Calculated properties

We ran PET-MAD-S 1.6 (machine-learned potential) on ZnAgCuGeS4 in I-4, no. 82 and found that its formation energy is -0.53 eV per atom. We ran r2SCAN with spin–orbit coupling on electron transport in AlNa3As2 in Ibam, no. 72 and found that its max. power factor/τ (T = 300 K) is 5.4 ×10¹⁰ W/(m K² s), its max. power factor/τ (T = 600 K) is 19 ×10¹⁰ W/(m K² s) and its max. power factor/τ (T = 900 K) is 38 ×10¹⁰ W/(m K² s). We ran r2SCAN on Co4GaS8 in F-43m and found that its electric field gradient Vzz at Co is -2.11 ×10²¹ V/m², its quadrupole asymmetry parameter for cobalt is 0.00, its Co quadrupolar coupling constant CQ (absolute value) is 21.5 MHz, its highest pure quadrupole resonance frequency of cobalt is 4.60 MHz and its electric field gradient Vzz at Ga is 0.00 ×10²¹ V/m². We ran r2SCAN on a (111) slab of L21 InCu2La (La termination above Cu) and found that its E_vac − EF is 2.07 eV. When Na2Si2S5 in Cmcm, no. 63 is calculated with r2SCAN, the formation energy is -1.07 eV per atom. We ran r2SCAN on a substitutionally disordered alloy of Zn2VPO7 in C2/m, no. 12 and found that its E_mix is -4.9 meV atom⁻¹, its mixing enthalpy interaction parameter is -0.107 eV per shared site, its density is 4.17 g/cc and its volume in excess of the Vegard's law prediction is 2.9 %. When ZnRh3La4 in Pmm2, no. 25 is calculated with r2SCAN, the mean Bader effective charge QB of La is 1.26 e, the mean Bader effective charge QB of Rh is -1.43 e and the mean Bader effective charge QB of Zn is -0.75 e. When Te on Cd's site in Cd2ZnTe3 in Cc (site 4a at 0.0 0.25 0.5) is calculated with r2SCAN+rVV10 with HSE06 band edges, the PL band width W(300 K) for electron capture by the +1 state is 0.34 eV. When C2H6N4S in P-1, no. 2 is calculated with r2SCAN+rVV10, the C44 is 5.6 GPa, the C55 is 3.7 GPa, the C66 is 3.2 GPa, the C14 is -0.7 GPa, the C15 is -1.0 GPa and the C16 is 0.3 GPa. When TaCu2CsSe4 in Ama2, no. 40 (start: HSE06) is calculated with GW (G0W0 from HSE06), the theoretical VBM–CBM gap is 3.01 eV. We ran r2SCAN on VReB2 in Amm2, no. 38 and found that its lowest ω_opt(Γ) (< 0 if imaginary) is 227.7 1/cm. We ran r2SCAN on Ag2Pd9Hf in P4/mmm, no. 123 and found that its absorptive part of the interband relative permittivity at 3 eV is 12 and its absorptive part of the interband relative permittivity at 5 eV is 7.0. When the Ga0.5In0.5As–Al0.75In0.25As heterointerface, coherently strained to (001)-oriented Al0.75In0.25As is calculated with HSE06 with spin–orbit coupling, the conduction-band edge of the second layer above that of the first layer is 0.732 eV, the valence-band edge of the first layer above that of the second layer is 0.470 eV, the theoretical energy gap of the first layer is 0.727 eV and the theoretical energy gap of the second layer is 1.93 eV. When Sn2Rh3Ba in P6/mmm, no. 191 is calculated with rev-vdW-DF2, the electronic density of states near the Fermi level (within about 0.2 eV) is 0.389 states/eV per atom. When AgCuAl2Te4 in I-4 is calculated with r2SCAN+rVV10, the rate of change of the band gap with pressure is 87.0 meV/GPa, the theoretical hydrostatic deformation potential of the gap (dE_g/dlnV) is -4.74 eV, the theoretical dE_g^dir/d ln V is -4.74 eV and the bulk modulus under hydrostatic loading is 54.5 GPa. We ran r2SCAN+rVV10 on C19H11NO3 in P-1 and found that its hole effective mass along the a axis is 4.0 m_0. When Pt4Ca2Ge3As in P-4m2, no. 115 is calculated with r2SCAN, the n(As 4s) per atom summed over filled states is 1.7, the occupied As 4s band centre relative to EF is -11.78 eV, the n(As 4p) per atom summed over filled states is 3.7 and the occupied As 4p band centre relative to EF is -4.42 eV. When C6H6Cl2CuN4 in P-1, no. 2 is calculated with r2SCAN+rVV10, the E above hull is 330 meV atom⁻¹, the atomisation energy per atom is 4.58 eV per atom and the density is 2.00 g/cc. We ran TM on Ga3Al5 in Cmmm (remark: doubtful: the cell isn't fully relaxed) and found that its atomic volume is 16.1 Å³/atom. We ran r2SCAN+rVV10 on hexagonal Ti2AlC(0001) on a rock-salt MgO(100) substrate and found that its minimum interfacial distance is 2.39 Å and its interface dipole barrier is 2.84 eV. We ran r2SCAN+rVV10 on C9H13NO10 in P-1, no. 2 and found that its n(N 2p) per atom summed over filled states is 3.5 and its N 2p-band center vs. VBM (occupied states) is -6.56 eV. When a (100) slab of Pd2Nb5 in I4/mmm, no. 139 (8.2 Å film) is calculated with r2SCAN+SOC, the E_vac − EF is 3.82 eV. We ran r2SCAN on CoSrSb2S5 in P21, no. 4 and found that its magnetic moment per atom is 0.00 μB per atom. We ran AMSET without the carriers' screening of phonons (r2SCAN's bands fitted to HSE06's, with spin-orbit coupling) on Sr2GeO4 in P21/c, no. 14 and found that its electron mobility at 900 K (AMSET) is 6 cm² V⁻¹ s⁻¹, its AMSET-calculated power factor (PF) at 900 K, maximised over electron concentration is 1.8 μW/(cm K²), its Seebeck coefficient calculated with AMSET at 900 K and an electron concentration of 10¹⁹ cm⁻³ is -313 uV/K, its maximum n-type thermoelectric figure of merit at 900 K for an assumed κL is 0.14, its AMSET electron mobility along the second-best axis at 900 K is 6 cm² V⁻¹ s⁻¹ and its intrinsic electron–polar-phonon scattering rate at 900 K is 693.5 per ps.